Computed values

| Compound | Symmetry | Method | Remark | E_form [eV/atom] |
|---|---|---|---|---|
| Y4NiAu3 | Pmm2 | DFT-r2SCAN | - | -0.80 |
| GaTi3N4 | Pm-3m | r2SCAN+rVV10 | - | -1.46 |
| Ba2Bi2S7 | Imma | DFT-PBEsol | - | -0.79 |
| Hf5TiC6 | P4/mmm | DFT-r2SCAN | - | -1.04 |
| YBr2F | Immm | r2SCAN+rVV10 | - | -2.89 |
| MgIn2P12N22 | Pm | DFT-HSE06 | - | -0.42 |
| YIn2Al | P4/mmm | rVV10 | - | -0.35 |
| La2RhAu | R3m | MS-PBEl | - | -0.72 |
| Hf2VGe2 | P4/mbm | optB88-vdW | doubtful: it includes the strain energy of another functional's geometry | -0.51 |
| Ca7Mg16BeF48 | Pm | r2SCAN0 | - | -3.97 |
| YFe5Al7 | Imm2 | DFT-r2SCAN | - | -0.36 |
| Ru2NiSi2 | I4mm | DFT (LDA) | doubtful: it includes the strain energy of another functional's geometry | -0.50 |
| HfAuAl | P-62m | SCAN | doubtful: it includes the strain energy of another functional's geometry | -0.86 |
| C7H16B9N | Cc | r2SCAN+rVV10 | - | -0.07 |
| CaZnAl2 | R-3m | DFT (LDA) | - | -0.19 |
| Rb2PdH6 | Fm-3m | PET-OMAD-S (machine-learned potential) | - | -0.28 |